Calculations on orthorhombic NbNiSi [Pnma] (element: Ni) with r2SCAN, harmonic, at constant volume yield a r²SCAN-calculated harmonic lattice heat capacity C_v at 298 K of 65.4 J/(mol K).
With r2SCAN, harmonic, at constant volume, we obtain for orthorhombic silver sulfide (Ag2S) [Cmcm] (remark: relaxed again to a c axis 8% shorter than its try's) a r²SCAN-calculated harmonic lattice heat capacity C_v at 298 K of 71.4 J/(mol K). Experiment gives Ag2S (acanthite, P21/c) a heat capacity of 75.3 J/(mol K) (298 K).
Calculations on monoclinic Cs3ScSe3 [C2/m] with r2SCAN, harmonic, at constant volume yield a r²SCAN-calculated harmonic lattice heat capacity C_v at 298 K of 169.4 J/(mol K).
Calculations on rock salt titanium nitride (TiN) with r2SCAN, harmonic, at constant volume yield a r²SCAN-calculated harmonic lattice heat capacity C_v at 298 K of 36.6 J/(mol K). Experimentally, it has a heat capacity of 37.22 J/(mol K) (300 K).
Calculations on tetragonal CaCu2O4 [I4_1/a] with r2SCAN, harmonic, at constant volume yield a r²SCAN-calculated harmonic lattice heat capacity C_v at 298 K of 130.9 J/(mol K).
With r2SCAN, harmonic, at constant volume, we obtain for orthorhombic dinickel silicide (Ni2Si) [Pnma] a r²SCAN-calculated harmonic lattice heat capacity C_v at 298 K of 66.0 J/(mol K). In the lab, Ni2Si (Pnma) shows a heat capacity of 16.8 cal/(mol K) (293 K).
With r2SCAN, harmonic, at constant volume, we obtain for trigonal Y2HfN3 [P-3m1] a r²SCAN-calculated harmonic lattice heat capacity C_v at 298 K of 121.2 J/(mol K).
Calculations on Sr3CuGe2 [Pnma] with r2SCAN+rVV10, harmonic, at constant volume yield a r²SCAN-calculated harmonic lattice heat capacity C_v at 298 K of 145.8 J/(mol K).
Calculations on NaLi4F5 [Cmc21] with r2SCAN, harmonic, at constant volume yield a r²SCAN-calculated harmonic lattice heat capacity C_v at 298 K of 198 J/(mol K).
With r2SCAN+rVV10, harmonic, at constant volume, we obtain for rhombohedral NaAgI2 [R-3m] (element: Ag) a r²SCAN-calculated harmonic lattice heat capacity C_v at 298 K of 98.4 J/(mol K).
Calculations on Ca4Al6O12Te [I-43m] with r2SCAN, harmonic, at constant volume yield a r²SCAN-calculated harmonic lattice heat capacity C_v at 298 K of 407 J/(mol K).
Calculations on orthorhombic Ti5Rh [Cmcm] with r2SCAN, harmonic, at constant volume yield a r²SCAN-calculated harmonic lattice heat capacity C_v at 298 K of 139.8 J/(mol K).
Calculations on Ti3B4 [Immm] with r2SCAN, harmonic, at constant volume yield a r²SCAN-calculated harmonic lattice heat capacity C_v at 298 K of 113.4 J/(mol K).
With r2SCAN, harmonic, at constant volume, we obtain for hexagonal Zn2InGaO5 [P6_3/mmc] a r²SCAN-calculated harmonic lattice heat capacity C_v at 298 K of 175.5 J/(mol K).
Calculations on phenacite-type germanium nitride (Ge3N4) with r2SCAN, harmonic, at constant volume yield a r²SCAN-calculated harmonic lattice heat capacity C_v at 298 K of 114.1 J/(mol K).
Calculations on triclinic Ca2Cd15Al2Si6O32 [P-1] with r2SCAN, harmonic, at constant volume yield a r²SCAN-calculated harmonic lattice heat capacity C_v at 298 K of 1066 J/(mol K).
With r2SCAN, harmonic, at constant volume, we obtain for monoclinic Y3Zr2N4 [C2/m] a r²SCAN-calculated harmonic lattice heat capacity C_v at 298 K of 187.2 J/(mol K).
Calculations on orthorhombic ScTi2N3 [Immm] with r2SCAN, harmonic, at constant volume yield a r²SCAN-calculated harmonic lattice heat capacity C_v at 298 K of 110.4 J/(mol K).
With r2SCAN, harmonic, at constant volume, we obtain for Y4In2O [I4/mmm] a r²SCAN-calculated harmonic lattice heat capacity C_v at 298 K of 165.2 J/(mol K).
Calculations on orthorhombic Ca2Pt8Si [Amm2] with r2SCAN, harmonic, at constant volume yield a r²SCAN-calculated harmonic lattice heat capacity C_v at 298 K of 261 J/(mol K).
With r2SCAN, harmonic, at constant volume, we obtain for tetragonal Ba2NbO4 [P4/mmm] a r²SCAN-calculated harmonic lattice heat capacity C_v at 298 K of 147.7 J/(mol K).
Calculations on CaAl9TiO15(BO3) [P63/m] (element: Ca) with r2SCAN, harmonic, at constant volume yield a r²SCAN-calculated harmonic lattice heat capacity C_v at 298 K of 477 J/(mol K).
With r2SCAN, harmonic, at constant volume, we obtain for Y2Ga3Si [Pmm2] a r²SCAN-calculated harmonic lattice heat capacity C_v at 298 K of 139.2 J/(mol K).
Calculations on cubic MgNi2 [Fd-3m] with r2SCAN, harmonic, at constant volume yield a r²SCAN-calculated harmonic lattice heat capacity C_v at 298 K of 68.4 J/(mol K). In the lab, MgNi2 (P63/mmc) shows a heat capacity of 73.34 J/(mol K).